DFT results

## orthorhombic VMnP [No. 62]
r2SCAN meta-GGA results
ΔE_f: -0.75 eV atom⁻¹

## LaCu5Sn [P63/mmc], (0001) surface
r2SCAN meta-GGA results
H2 adsorption energy ΔE_ads in the molecular state from r2SCAN: -0.12 eV

## monoclinic ordered Mg8.5Zn2.5GaSe12(010) slab [No. 6]
r2SCAN meta-GGA results
remark: may be polar
surface energy per unit area: 0.50 J m⁻²

## ZnMnTe2 [R3m]
r2SCAN+rVV10 results
ΔE_f: -0.53 eV atom⁻¹

## tetragonal Cu3Sc3SiSe8 [No. 81]
HSE06 hybrid DFT results
softest optical mode frequency at q = 0 (negative if unstable): 40.06 cm⁻¹

## NaTlReCl6 [P-31c]
r2SCAN+rVV10 results
m_n* parallel to the (001) plane: 7.5 m0
electron m* (∥ c): 6.9 m0

## h-indium manganite(11-20) slab [No. 185], Mn3O5 termination above O, from the bulk band edges
HSE06 hybrid DFT results
surface electron affinity χ: 3.77 eV

## C17H16N2O3 [P-1]
r2SCAN+rVV10 results
electron effective mass at 3° from the b axis: 5.7 m0
effective electron mass at 10° to the a* axis: 42 m0

## cubic CuAlCr4S8 [No. 216], for T = 600 K
r2SCAN meta-GGA results
median MFP of heat-carrying phonons: 100 nm
median group velocity of heat-carrying phonons: 3.3 km s⁻¹
median lifetime of heat-carrying phonons: 24 ps

## rhombohedral PtPd2Ge4 [No. 166]
MACE-MPA-0 (machine-learned potential) results
softest optical mode frequency at q = 0 (negative if unstable): 35.10 cm⁻¹

## rhombohedral NaBiSe2 [No. 166]
HSE06 hybrid DFT results
calculated electronic band gap: 1.68 eV

## triclinic Li6TcO6 [No. 2]
r2SCAN meta-GGA results
distance between the nearest technetium and oxygen atoms: 1.87 Å
distance between the nearest lithium and oxygen atoms: 1.89 Å

## orthorhombic CaRhIn4(101) slab [No. 51]
r2SCAN meta-GGA results
workfunction: 3.87 eV

## Rh (111) on a Sr-terminated SrSnO3 (010) (orthorhombic perovskite type) substrate
r2SCAN+rVV10 with HSE06 band edges results
Schottky barrier to the conduction band: 0.69 eV

## orthorhombic SrSnO3 (strontium stannate) [No. 63], lithium at the strontium position (Li_Sr)
r2SCAN with HSE06 band edges results
remark: further charges may be stable
zero-phonon line energy E_ZPL for capture of an electron by the defect with charge 0: 3.02 eV
Franck-Condon shift d_FC for capture of an electron by a center of charge 0: 1.01 eV
average phonon energy for electron capture in charge state 0: 48 meV
lower bound on the Huang–Rhys factor S for electron capture in charge state 0: 20.9
classical energy barrier to non-radiative electron capture by the defect in charge state 0: 0.99 eV
peak emission energy E_em for electron capture at charge 0 (if radiative): 2.01 eV

## CuPtF6 [R-3], +2% uniaxial strain along [0001], other dimensions held
SevenNet-0 (machine-learned potential) results
strain energy per atom: 1.024 meV per atom
uniaxial stress (tension positive): 1.260 GPa

## tetragonal Ca2MgNP [No. 123]
PET-OMat-S (machine-learned potential) results
ΔE_f: -0.95 eV atom⁻¹

## monoclinic PbVWO6 [No. 5]
r2SCAN+U results
magnetic ordering (Curie) temperature: 9.6 K
T_MFA: 15 K
asymptotic Curie temperature: 15 K
magnon bandwidth: 12 meV
spin-wave stiffness coefficient: 19 meV Å²
exchange stiffness constant: 0.06 pJ/m

## monoclinic Cu2HgSiTe2Se2 [No. 5]
r2SCAN+rVV10 results
electric field gradient (EFG) V_zz at tellurium nuclei: 36.0 ×10²¹ V/m²
EFG asymmetry parameter η at the Te site: 0.73
electric field gradient (EFG) V_zz at selenium nuclei: 21.7 ×10²¹ V/m²
EFG asymmetry parameter η at the Se site: 0.55

## trigonal InRh2Te3 [No. 164]
r2SCAN meta-GGA results
distance between the nearest rhodium and tellurium atoms: 2.61 Å
distance between the nearest indium and rhodium atoms: 2.75 Å

## cubic CoIrP [No. 216]
r2SCAN meta-GGA results
ΔE_f: -0.47 eV atom⁻¹

## orthorhombic ordered Ge0.4Si0.6 [No. 74], +1% equibiaxial strain in (010)
GGA-PBEsol results
remark: doubtful: the gap is so narrow that the bands may be inverted
directional harmonic mean hole mass ⟨1/m_h*⟩⁻¹: 0.148 m0

## tetragonal CaW2Si2C [No. 123]
r2SCAN meta-GGA results
reflectance at a wavelength of 450 nm: 47 %
reflectance at a wavelength of 550 nm: 54 %
reflectance at a wavelength of 633 nm: 51 %
reflectance at a wavelength of 650 nm: 52 %

## rhombohedral ScIn2AlO6 [No. 146]
HSE06 hybrid DFT results
calculated electronic band gap: 4.23 eV